At the r²SCAN level, tetragonal VPt2Zn (space group I4/mmm, No. 139) shows a unit-cell volume of 115.4 Å³ and a number of atoms in the cell of 8. At the PBEsol level, InTaO2 (space group R-3m) shows a unit-cell volume (hexagonal axes) of 181.3 Å³ and a number of atoms in the cell of 12. At the r2SCAN+rVV10 level, tetragonal AgInBi2 (space group P4/mmm, No. 123) shows a unit-cell volume of 106.1 Å³ and a number of formula units Z of 1. According to r²SCAN, monoclinic NaMgAlO3 (space group C2/c, No. 15) has a unit-cell volume (Z = 4) of 271.7 Å³. At the r2SCAN+rVV10 level, orthorhombic ZrGeTe3Se (space group Cmc2_1, No. 36) shows a unit-cell volume (24 atoms) of 675.6 Å³ and a volume per atom of 28.15 Å³. At the PBEsol level, rocksalt titanium monoxide shows a unit-cell volume (8 atoms) of 75.61 Å³ and a volume per atom of 9.451 Å³. At the r²SCAN level, tetragonal LiAg4 (space group I4/m, No. 87) shows a unit-cell volume (Z = 2) of 167.5 Å³. According to PBEsol, rhombohedral CrMo2C2 (space group R-3m, No. 166) has a unit-cell volume (hexagonal axes, Z = 3) of 160.1 Å³. At the LDA level, rhombohedral Pb2SSe (space group R-3m, No. 166) shows a unit-cell volume (hexagonal axes) of 315.9 Å³ and a number of formula units Z of 3. According to SevenNet-l3i5 (machine-learned potential), hexagonal La3Pt2AuIn3 (space group P-62m, No. 189) has a unit-cell volume of 223.5 Å³ and a number of formula units Z of 1. At the PET-OMat-S (machine-learned potential) level, Cs2Pb2Cl5Br (space group Cmmm) shows a unit-cell volume of 774.3 Å³, a number of atoms in the cell of 20 and a volume per atom of 38.71 Å³. According to PBEsol, triclinic In4P2AsBi (space group P1, No. 1) has a unit-cell volume (Z = 1) of 231.3 Å³. According to LDA, Mg2Pb (space group Fm-3m) has a unit-cell volume (Z = 4) of 305.6 Å³. At the r2SCAN+D3(BJ)-ATM level, orthorhombic CsRb4ICl4 (space group Imm2, No. 44) shows a unit-cell volume of 792.8 Å³ and a number of formula units Z of 2. According to MACE-MPA-0 (machine-learned potential), tetragonal La2Ni4AlSi3 (space group P-4m2, No. 115) has a unit-cell volume (Z = 1) of 165.3 Å³ and a volume per atom of 16.53 Å³. At the PET-OMat-S (machine-learned potential) level, double perovskite Ba2NiMoO6 (space group Fm-3m) shows a unit-cell volume (Z = 4) of 542.8 Å³. At the PET-OMat-S (machine-learned potential) level, rhombohedral MnWF6 (space group R-3, No. 148) shows a unit-cell volume (hexagonal axes, Z = 3) of 400.4 Å³. According to vdW-DF2, tetragonal AsGaO2S (space group P4mm, No. 99) has a unit-cell volume (5 atoms) of 79.55 Å³. According to r2SCAN+D4, spinel iron chromite has a unit-cell volume (56 atoms) of 577.4 Å³. At the PBEsol level, InGaAs2 (space group P3m1) shows a unit-cell volume of 203.7 Å³, a number of formula units Z of 2 and a volume per atom of 25.47 Å³. According to PBEsol, half-Heusler HfNiSi has a unit-cell volume (12 atoms) of 188.9 Å³ and a volume per atom of 15.74 Å³. At the MACE-MPA-0+D3(BJ) (machine-learned potential) level, rhombohedral Zr3Si3N8 (space group R3, No. 146) shows a unit-cell volume (hexagonal axes) of 485.7 Å³, a number of atoms in the cell of 42 and a volume per atom of 11.56 Å³. At the PBEsol level, vacancy-ordered double perovskite rubidium hexachlorostannate (space group Fm-3m, No. 225) shows a unit-cell volume of 1027 Å³ and a number of formula units Z of 4. According to r2SCAN+U, NaMgMoF6 (space group P-31c) has a unit-cell volume of 220.5 Å³ and a number of atoms in the cell of 18. According to LDA, orthorhombic GaAl2P2Sb (space group Imm2, No. 44) has a unit-cell volume (Z = 2) of 269.8 Å³. At the r2SCAN0 level, tetragonal Sr2Ca3Bi2O2 (space group P-4m2, No. 115) shows a unit-cell volume (Z = 1) of 234.3 Å³. At the revPBE level, scacchite (manganese chloride) (space group R-3m, No. 166) shows a unit-cell volume (hexagonal axes, 9 atoms) of 290.4 Å³. At the HSE06+D3(BJ) level, HfTeH2 (space group R-3m) shows a unit-cell volume (hexagonal axes, Z = 6) of 326.4 Å³. At the HSEsol level, cubic CdRh2In (space group Fm-3m, No. 225) shows a unit-cell volume (Z = 4) of 251.9 Å³. At the r2SCAN+U level, orthorhombic dicalcium ferrite (Ca2Fe2O5) (space group Ima2, No. 46) shows a unit-cell volume of 447.5 Å³, a number of formula units Z of 4 and a volume per atom of 12.43 Å³. According to PBEsol, monoclinic Cd3Zn3S2Te3Se (space group Pm, No. 6) has a unit-cell volume (12 atoms) of 320.7 Å³. According to optB88-vdW, trigonal W2SSe3 (space group P-3m1, No. 164) has a unit-cell volume of 246.6 Å³, a number of formula units Z of 2 and a volume per atom of 20.55 Å³.